Calculated properties

compound	symmetry	theory	result
Ga1 In1 N2	Cm	GFN1-xTB (tight binding)	cell volume V 358.2 Å³; number of formula units Z 6; volume per atom 14.93 Å³
CaB2C2	Cmce	r²SCAN+rVV10	cell volume V (Z = 16) 894.4 Å³
Ir7 Ta1	Fm-3m	r²SCAN	cell volume V 467.3 Å³; number of formula units Z 4
Al1 Cu2	Cmc21	r²SCAN	cell volume V 153.4 Å³; number of formula units Z 4
Bi3 P1 Rh4 S4	R3	HSE06	cell volume V (hexagonal axes) 659.1 Å³; number of formula units Z 3; volume per atom 18.31 Å³
PbCaTiZrO6	F-43m	TPSS	cell volume V 521.8 Å³; number of formula units Z 4
TlGaTe2 (thallium gallium telluride)	I4/mcm	r²SCAN+rVV10	cell volume V 489.9 Å³; number of atoms in the cell 16; volume per atom 30.62 Å³
Al2Ga2SiO8	C2/m	PBEsol	cell volume V (Z = 2) 258.2 Å³; volume per atom 9.932 Å³
BaSrW2O8	I-4	HSE06	cell volume V 382.0 Å³; number of formula units Z 2; volume per atom 15.92 Å³
F5 Na1 Tc1	C2/c	r²SCAN	cell volume V 420.8 Å³; number of formula units Z 4
B1 C1 K1	P-6m2	PBEsol+D3(BJ)	cell volume V (Z = 1) 33.19 Å³
CsI3 (cesium triiodide)	Pnma	PBE	cell volume V (Z = 4) 853.4 Å³